rhombohedral Lu2AsBi [R-3m], -1.2% biaxial strain parallel to (0001) by HISS -> density of states N(E) averaged over approximately EF ± 0.2 eV 0.105 states/eV per atom, strain energy 3.018 meV atom⁻¹, half-trace of the in-plane stress tensor (compression negative) -1.560 GPa
tetragonal ZrVAs [I4/mmm] by hybrid DFT (HSE06) -> density of states N(E) averaged over approximately EF ± 0.2 eV 0.398 states/eV per atom
Ti3Sn [Pm-3m] by HSEsol -> density of states N(E) averaged over approximately EF ± 0.2 eV 0.820 states/eV per atom
tetragonal Hf4MnFe3 [P4/mmm], under 2 GPa pressure by hybrid DFT (HSE06) -> density of states N(E) averaged over approximately EF ± 0.2 eV 0.222 states/eV per atom, spin polarisation in the vicinity of the Fermi level -41.46 %, highest spin moment of any atom 1.121 Bohr magnetons
orthorhombic TaAu3 [Pmmn] by AM05 -> density of states N(E) averaged over approximately EF ± 0.2 eV 0.321 states/eV per atom
tetragonal CaAg4Zn2(101) surface [I4/mmm], 12.5 Å thin film by r2SCAN+rVV10 -> density of states N(E) averaged over approximately EF ± 0.2 eV 0.296 states/eV per atom
ScCu5 [P6/mmm] by hybrid DFT (HSE06) -> density of states N(E) averaged over approximately EF ± 0.2 eV 0.443 states/eV per atom
monoclinic InAg2Sb [P2_1/m] by hybrid DFT (HSE06) -> density of states N(E) averaged over approximately EF ± 0.2 eV 0.287 states/eV per atom
cubic Ir7Ag [Fm-3m] by hybrid DFT (HSE06) -> density of states N(E) averaged over approximately EF ± 0.2 eV 0.800 states/eV per atom, Hill shear modulus 171.9 GPa, Hill-averaged Young's modulus 441.8 GPa, single-crystal elastic constant C11 498.0 GPa, single-crystal elastic constant C12 265.3 GPa, single-crystal elastic constant C44 223.2 GPa
tetragonal Sr2Pd4As3Bi [P-4m2] by SOGGA -> density of states N(E) averaged over approximately EF ± 0.2 eV 0.511 states/eV per atom
tetragonal HfMo5 [P4/mmm] by LDA+U+SOC -> density of states N(E) averaged over approximately EF ± 0.2 eV 0.564 states/eV per atom
tetragonal AgHg2GaO4 [I-42m] by DFT (r2SCAN) -> density of states N(E) averaged over approximately EF ± 0.2 eV 0.288 states/eV per atom
tetragonal Ta3Ni4 [I4/mmm], under uniaxial strain of -1% in the [100] direction by DFT (r2SCAN) -> density of states N(E) averaged over approximately EF ± 0.2 eV 0.467 states/eV per atom, strain energy 0.668 meV atom⁻¹, uniaxial stress (tension positive) -1.564 GPa
Cs3O4F [I4/mmm], on the lattice of Rb3O4F by AM05 -> density of states N(E) averaged over approximately EF ± 0.2 eV 1.127 states/eV per atom
rhombohedral aluminum antimonide (AlSb) [R-3m], under 6 GPa pressure by DFT (LDA) -> density of states N(E) averaged over approximately EF ± 0.2 eV 0.478 states/eV per atom, avg. Fermi velocity vF 14.44 10⁵ m/s
WGe2 [Pnma], (100) surface, 9.5 Å film by DFT-PBEsol -> density of states N(E) averaged over approximately EF ± 0.2 eV 0.635 states/eV per atom
cubic In3Li [Pm-3m] by DFT (r2SCAN) (remark: doubtful: the k-mesh, or the interpolation on it, may be too coarse) -> density of states N(E) averaged over approximately EF ± 0.2 eV 0.415 states/eV per atom, avg. Fermi velocity vF 11.42 10⁵ m/s
rhombohedral Cd4ZnSe5 [R-3m] by DFT (r2SCAN) -> density of states N(E) averaged over approximately EF ± 0.2 eV 0.208 states/eV per atom
SrAgLiGe2 [I-4m2], on the lattice of SrAgCuGe2 by r2SCAN+SOC -> density of states N(E) averaged over approximately EF ± 0.2 eV 0.332 states/eV per atom
tetragonal Mn4CoPtNi4 [P4/m] by DFT (LDA) (remark: not the ground state) -> density of states N(E) averaged over approximately EF ± 0.2 eV 1.201 states/eV per atom, spin polarisation in the vicinity of the Fermi level 25.05 %, highest spin moment of any atom 2.729 Bohr magnetons
trigonal ScTi3Sb2P2 [P3m1] by hybrid DFT (HSE06) -> density of states N(E) averaged over approximately EF ± 0.2 eV 0.397 states/eV per atom
MnAl6Si2 [P-62m], (10-10) surface, 5.9 Å film by optB86b-vdW -> density of states N(E) averaged over approximately EF ± 0.2 eV 0.405 states/eV per atom, highest spin moment of any atom 1.115 Bohr magnetons
CaCoNiGa2 [P42/mmc] by WC -> density of states N(E) averaged over approximately EF ± 0.2 eV 0.552 states/eV per atom
tetragonal Ti2TaVN2 [P4mm] by DFT-PBEsol -> density of states N(E) averaged over approximately EF ± 0.2 eV 0.496 states/eV per atom, Hill shear modulus 112.5 GPa, Hill-averaged Young's modulus 291.8 GPa, single-crystal elastic constant C11 363.0 GPa, single-crystal elastic constant C12 167.1 GPa, single-crystal elastic constant C13 169.9 GPa